{"formula": "Co₂Rh₂Ir₃", "sg": "C2/m", "xc": "DFT (r2SCAN)", "electrons per atom (filled shells, Co 3d)": 7.7, "band centre from the Fermi level (filled shells, Co 3d) [eV]": -2.62, "electrons per atom (filled shells, Rh 4d)": 8.2, "band centre from the Fermi level (filled shells, Rh 4d) [eV]": -3.33, "electrons per atom (filled shells, Ir 5d)": 7.9, "band centre from the Fermi level (filled shells, Ir 5d) [eV]": -3.80}
{"formula": "YTiSi", "sg": "P4/nmm", "xc": "DFT (r2SCAN)", "electrons per atom (filled shells, Y 4d)": 2.1, "band centre from the Fermi level (filled shells, Y 4d) [eV]": -1.74, "electrons per atom (filled shells, Ti 3d)": 2.9, "band centre from the Fermi level (filled shells, Ti 3d) [eV]": -1.34, "electrons per atom (filled shells, Si 3p)": 3.3, "band centre from the Fermi level (filled shells, Si 3p) [eV]": -2.32}